| compound | space group | method | bulk modulus K [GPa] | measured |
|---|---|---|---|---|
| cubic BaTiO3 | Pm-3m | MACE-MPA-0 (machine-learned potential) | 172 | bulk modulus = 200 GPa (cubic perovskite) |
| hafnium zirconium titanium nitride (Hf₂Zr₃TiN₆) | C2/m, No. 12 | DFT (r2SCAN) | 268 | - |
| Sr₂SCl₂ | R3̄m, No. 166 | DFT (LDA) | 41 | - |
| barium zinc fluoride (Ba₄Zn₆F₁₉) | I23, No. 197 | DFT (r2SCAN) | 64 | - |